According to DFT-PBE, Fe2PtNi9 [P4/mmm] has a conventional cell volume (Z = 1) of 137.8 Å³.
At the SCAN+rVV10 level, Al$_{8}$Pb [I4/mmm] shows a conventional cell volume (Z = 2) of 320.6 Å³.
According to DFT (r2SCAN), Ca$_{3}$Al [Cmcm] has a conventional cell volume of 558.9 Å³, a number of atoms in the cell of 16 and a volume per atom of 34.93 Å³.
At the DFT-PBEsol level, Sc$_{2}$AsTe [C2/m] shows a conventional cell volume (Z = 2) of 176.7 Å³.
At the DFT-PBEsol level, Ga2AlAs2Sb [P3m1] shows a conventional cell volume (6 atoms) of 148.5 Å³.
According to PBE+U, SrMnGe$_{3}$O$_{9}$ [P$\bar{6}$c2] has a conventional cell volume of 399.6 Å³ and a number of atoms in the cell of 28.
At the r2SCAN+rVV10 level, RbAgH$_{2}$Cl$_{4}$ [I222] shows a conventional cell volume of 365.0 Å³ and a number of atoms in the cell of 16.
According to RPBE, InBAs2 [P3m1] has a conventional cell volume of 86.70 Å³ and a number of formula units Z of 1.
According to DFT (r2SCAN), YMn3SnB [P6/mmm] has a conventional cell volume of 187.8 Å³ and a number of atoms in the cell of 12.
According to rMS-RPBEl, LaNiBi [P63/mmc] has a conventional cell volume of 149.0 Å³ and a number of formula units Z of 2.
At the DFT-PBE level, MnHf$_{2}$O$_{5}$ [Cmcm] shows a conventional cell volume (32 atoms) of 447.7 Å³.
According to DFT-PBEsol, Ti$_{6}$BP$_{2}$ [P$\bar{6}$2m] has a conventional cell volume of 122.6 Å³ and a number of atoms in the cell of 9.